Calculated properties

Within DFT-HSE06, LaCuOSe (space group P4/nmm) is found to have a unit-cell volume (Z = 2) of 145.8 Å³ and a volume per atom of 18.23 Å³. orthorhombic GdScO3 was studied in DFT-PBE, where its unit cell volume (Z = 4) equals 255.0 Å³. Within DFT (LDA), NiCuAl2 (space group P4/mmm) is found to have a conventional cell volume of 47.50 Å³ and a number of formula units Z of 1. Within DFT-r2SCAN, Sc4Pt7Ge6 (space group Im-3m) is found to have a unit cell volume of 567.8 Å³ and a number of formula units Z of 2. Au2SiS3 (space group P-1) was studied in r²SCAN+rVV10, where its unit cell volume equals 297.5 Å³, its number of atoms in the cell equals 12 and its volume per atom equals 24.79 Å³. AgCuCdSiS4 (space group I-4) was studied in DFT-r2SCAN, where its unit cell volume equals 329.1 Å³, its number of atoms in the cell equals 16 and its volume per atom equals 20.57 Å³. ordered CdBr1.5Cl0.5 (space group Fmm2) was studied in PBE+D3(BJ), where its volume of the conventional unit cell equals 774.0 Å³ and its number of atoms in the cell equals 24. Within DFT-PBEsol, CoIrNi2Si8 (space group R-3m) is found to have a volume of the conventional unit cell (hexagonal axes) of 482.8 Å³, a number of formula units Z of 3 and a volume per atom of 13.41 Å³. Within DFT-PBEsol, FePd4Pt4 (space group C2/m) is found to have a conventional cell volume (Z = 2) of 260.9 Å³. Within DFT-r2SCAN, Y6ScGaN8 (space group R-3m) is found to have a unit cell volume (hexagonal axes, 48 atoms) of 652.3 Å³ and a volume per atom of 13.59 Å³. Within DFT-PBEsol, Sn3CGe2 (space group P3m1) is found to have a unit cell volume of 144.9 Å³ and a number of formula units Z of 1. Within PET-OMat (a learned potential that was trained on PBE), at its own relaxed structure and not DFT's, hexagonal PtPb is found to have a unit-cell volume (Z = 2) of 93.00 Å³ and a volume per atom of 23.25 Å³. Within DFT-PBEsol, InBAlN3 (space group P21) is found to have a unit-cell volume (12 atoms) of 118.9 Å³. Within DFT-PBEsol, rock-salt BaTe (space group Fm-3m) is found to have a unit-cell volume of 337.4 Å³, a number of atoms in the cell of 8 and a volume per atom of 42.17 Å³. MgO (space group P4/mmm) was studied in DFT (LDA), where its unit cell volume equals 30.76 Å³, its number of formula units Z equals 1 and its volume per atom equals 15.38 Å³. Within PET-OMAD-S (machine-learned potential), Cd2Hg2Zn4Se7S (space group Pm) is found to have a cell volume of 398.1 Å³, a number of formula units Z of 1 and a volume per atom of 24.88 Å³. Within DFT-r2SCAN, Na2LaPuO6 (space group P21/c) is found to have a conventional cell volume (Z = 2) of 288.4 Å³. Within DFT-r2SCAN, AgO2 (space group Immm) is found to have a conventional cell volume of 154.6 Å³ and a number of formula units Z of 4. Within r²SCANh, Magnéli phase V4O7 is found to have a volume of the unit cell (22 atoms) of 220.9 Å³. Within Stillinger-Weber (force field), Hg6S5Se (space group R3m) is found to have a unit cell volume (hexagonal axes, 36 atoms) of 921.3 Å³. Within DFT-HSE06, In2Ge2S7 (space group Fd-3m) is found to have a conventional cell volume of 1779 Å³, a number of atoms in the cell of 88 and a volume per atom of 20.21 Å³. Within PET-OMat-S (machine-learned potential), Ca3Ag2 (space group P4/mbm) is found to have a volume of the unit cell of 292.8 Å³ and a number of formula units Z of 2. Within DFT-r2SCAN, CrMn2FeP4 (space group Cc) is found to have a volume of the conventional unit cell of 391.0 Å³ and a number of formula units Z of 4. Within DFT-r2SCAN, LaRh (space group P63/mmc) is found to have a cell volume V of 99.00 Å³, a number of atoms in the cell of 4 and a volume per atom of 24.75 Å³. GeTiO3 (space group Amm2) was studied in DFT-PBE, where its unit cell volume equals 126.9 Å³ and its number of formula units Z equals 2. Within MACE-MPA-0 (machine-learned potential), CaO3 (space group Aea2) is found to have a conventional cell volume of 200.6 Å³, a number of atoms in the cell of 16 and a volume per atom of 12.54 Å³. LaP3O8 (space group Cm) was studied in DFT-PBEsol, where its cell volume equals 291.9 Å³, its number of atoms in the cell equals 24 and its volume per atom equals 12.16 Å³. Within PBEsol+D3, In3GaSe2S2 (space group R3m) is found to have a cell volume (hexagonal axes) of 608.9 Å³ and a number of atoms in the cell of 24. LiPdH (space group P4/mmm) was studied in DFT-r2SCAN, where its cell volume V equals 30.30 Å³ and its number of formula units Z equals 1. Be2ZnCdSe4 (space group Pm) was studied in r²SCAN+D3(BJ)-ATM, where its unit-cell volume equals 166.2 Å³ and its number of atoms in the cell equals 8. Within DFT-HSE06, ordered Ge0.25Si0.75C (space group Pmc21) is found to have a cell volume V (16 atoms) of 170.6 Å³ and a volume per atom of 10.66 Å³. Gd3Pt2AuIn3 (space group P-62m) was studied in HSEsol, where its unit cell volume equals 196.3 Å³, its number of formula units Z equals 1 and its volume per atom equals 21.81 Å³.